Formula; Space group; Functional; Remark; Result
trigonal Al2B4N5P; #156; r²SCAN+D3(BJ); -; "unit-cell volume 145.5 Å³; number of formula units Z 1"
BaAl2Te4; Cccm; vdW-DF2; -; cell volume (Z = 4) 1110 Å³
monoclinic CsBiPdF6; #8; r²SCAN; -; cell volume (18 atoms) 359.8 Å³
half-Heusler titanium nickel tin; #216; LDA; -; volume of the conventional unit cell (Z = 4) 197.9 Å³
tetragonal Ti2HF; #115; MACE-MPA-0 (machine-learned potential); doubtful: it relaxed to a cell whose proportions differ from the given one's by over 8%; "cell volume (4 atoms) 45.82 Å³; volume per atom 11.46 Å³"
orthorhombic Sc10Ga3Sb3; #38; r²SCAN; -; "cell volume 700.8 Å³; number of formula units Z 2"
orthorhombic YNiGa2; #63; MACE-MPA-0 (machine-learned potential); -; "cell volume 278.6 Å³; number of formula units Z 4"
PdAuAgSn2; P3m1; PET-MAD-S 1.6 (machine-learned potential); -; "unit-cell volume 103.9 Å³; number of atoms in the cell 5"
cubic LiZrNiIn; #216; MACE-MPA-0 (machine-learned potential); -; "volume of the unit cell 258.2 Å³; number of atoms in the cell 16; volume per atom 16.14 Å³"
tetragonal Ta3Cr; #123; LDA; -; cell volume (Z = 1) 62.70 Å³
trigonal W3VMn8; #156; PET-MAD-S 1.6 (machine-learned potential); -; unit-cell volume (Z = 1) 142.5 Å³
tetragonal PbTe2; #140; r²SCAN; -; unit-cell volume (Z = 4) 405.7 Å³
monoclinic Sc2AlN3; #12; PET-MAD-S 1.6+D3(BJ) (machine-learned potential); -; cell volume (Z = 4) 245.4 Å³
trigonal HfZr2C3; #164; r²SCAN; -; unit cell volume (6 atoms) 77.16 Å³
tetragonal AuIn; #141; WC; -; "cell volume 161.8 Å³; number of formula units Z 4"
rhombohedral Hf2In4C5; #166; r²SCAN; -; unit cell volume (hexagonal axes, Z = 3) 498.3 Å³
orthorhombic NbVNi4; #65; PET-OMat-S (machine-learned potential); -; "volume of the unit cell 149.7 Å³; number of atoms in the cell 12; volume per atom 12.47 Å³"
cubic TiTaFeCo; #216; mBEEF; -; "cell volume 217.1 Å³; number of atoms in the cell 16"
orthorhombic Y3Zn4Si4; #71; r²SCAN; -; unit cell volume (22 atoms) 402.8 Å³
monoclinic TiMo3; #11; PET-MAD-S 1.6 (machine-learned potential); -; "unit cell volume 126.6 Å³; number of atoms in the cell 8; volume per atom 15.83 Å³"
cubic trizinc diantimonide; #224; PBEsol; -; "volume of the unit cell 243.7 Å³; number of formula units Z 2"
monoclinic Sr2ReTcO6; #14; r²SCAN; -; "cell volume V 248.6 Å³; number of formula units Z 2"
tetragonal HgIn2; #139; PBEsol; -; "conventional cell volume 147.2 Å³; number of formula units Z 2"
orthorhombic AgGaSTe; #39; PET-OMat-S (machine-learned potential); -; unit cell volume (32 atoms) 859.8 Å³